Computed values

At the DFT-PBEsol level, the (100) surface of Ti2Nb5Mo (I4/mmm) (4.6 Å film) shows a density of states within about 0.2 eV of the Fermi energy of 1.365 states/eV per atom.

According to DFT-r2SCAN, monoclinic Sc2NO (010) (C2/c, No. 15) (12.5 Å thick) has a density of states within about 0.2 eV of the Fermi energy of 0.402 states/eV per atom.

According to DFT-r2SCAN, trigonal Co2AgCuAl6 (P3m1, No. 156) (pressurized to 3 GPa) has a density of states within about 0.2 eV of the Fermi energy of 0.338 states/eV per atom.

According to DFT-HSE06, tetragonal Hf2Ge (I4/mcm, No. 140) (+1.5% uniaxial deformation along [001]) (remark: doubtful) has a density of states within about 0.2 eV of the Fermi energy of 0.361 states/eV per atom.

According to MS-PBEl, trigonal Sr6Pt2Au (P-31m, No. 162) ((0001)-plane biaxial strain: +2.4%) (remark: doubtful: the k-mesh, or the interpolation on it, may be too coarse) has a density of states within about 0.2 eV of the Fermi energy of 0.560 states/eV per atom.

At the LDA (VWN) level, the (110) surface of Mg4ZrZn5 (P4/mmm) (9.1 Å film) shows a density of states within about 0.2 eV of the Fermi energy of 0.470 states/eV per atom.

According to DFT-r2SCAN, hexagonal Ba3SnN (11-20) (P6_3/mmc, No. 194) (11.3 Å thick) has a density of states within about 0.2 eV of the Fermi energy of 0.840 states/eV per atom.

According to AM05, fcc elemental iron (Fm-3m, No. 225) (-0.5% uniaxial deformation along [110]) has a density of states within about 0.2 eV of the Fermi energy of 1.205 states/eV per atom, a mean Fermi velocity ⟨vF⟩ of 3.166 10⁵ m/s, a degree of spin polarisation around EF of -4.70 %, a largest local magnetic moment (spin contribution) of 2.335 μB, a strain energy Es of -26.73 meV per atom and a σ (uniaxial, tension positive) of 12.02 GPa. As measured, unstrained Fe (fcc, Fm-3m) has an ordered moment of 0.7 μB (for Fe, metastable fcc phase).

At the vdW-DF-cx level, hexagonal YIrBi (10-10) (P-62m, No. 189) (19.7 Å thick) shows a density of states within about 0.2 eV of the Fermi energy of 0.564 states/eV per atom.

According to DFT (LDA), tetragonal Sr2Ir2GaGe (P4mm, No. 99) has a density of states within about 0.2 eV of the Fermi energy of 0.521 states/eV per atom.

At the optB88-vdW level, tetragonal MgLaAgSi2 (I-4m2, No. 119) shows a density of states within about 0.2 eV of the Fermi energy of 0.512 states/eV per atom.

At the DFT-PBEsol level, rhombohedral Au2In2PbSb (R3m, No. 160) shows a density of states within about 0.2 eV of the Fermi energy of 0.361 states/eV per atom, a Voigt–Reuss–Hill shear modulus of 12.50 GPa, a Hill-averaged Young's modulus of 35.39 GPa, an elastic stiffness coefficient c11 of 88.71 GPa, an elastic stiffness coefficient c12 of 58.95 GPa and an elastic stiffness coefficient c13 of 61.55 GPa.

At the DFT-r2SCAN level, tetragonal Mo2Ag2CoAl3 (P4mm, No. 99) shows a density of states within about 0.2 eV of the Fermi energy of 0.423 states/eV per atom, a degree of spin polarisation around EF of -6.39 %, a Voigt–Reuss–Hill shear modulus of 58.43 GPa, a Hill-averaged Young's modulus of 155.3 GPa, an elastic stiffness coefficient c11 of 203.2 GPa and an elastic stiffness coefficient c12 of 178.5 GPa.

At the DFT-PBEsol level, tetragonal Pt3Ge (I4/mcm, No. 140) (remark: doubtful: the average over energy may be far from the value at the Fermi level itself, and can even change the other way) shows a density of states within about 0.2 eV of the Fermi energy of 0.249 states/eV per atom.

At the DFT-r2SCAN level, layered LiMoO2 (R-3m, No. 166) (pressurized to 4 GPa) shows a density of states within about 0.2 eV of the Fermi energy of 0.232 states/eV per atom and a mean Fermi velocity ⟨vF⟩ of 6.834 10⁵ m/s.

According to DFT-r2SCAN, rhombohedral VSiO2 (R-3m, No. 166) has a density of states within about 0.2 eV of the Fermi energy of 0.628 states/eV per atom and a mean Fermi velocity ⟨vF⟩ of 3.653 10⁵ m/s.